tetragonal Mn1 Mo1 V6 (P4/mmm) was studied in r2SCAN, where its unit cell volume (8 atoms) equals 106.6 Å³.
Within LDA, zinc-blende CdS (F-43m) is found to have a unit cell volume (8 atoms) of 192.6 Å³.
trigonal Hf1 S3 Se7 Zr4 (P3m1) was studied in PET-OMat-S+D3(BJ) (machine-learned potential), where its unit cell volume (15 atoms) equals 353.7 Å³ and its volume per atom equals 23.58 Å³.
rhombohedral Al1 Cd1 Ga3 Mg1 O8 (R3m) was studied in PBEsol, where its unit cell volume (hexagonal axes, 42 atoms) equals 452.3 Å³.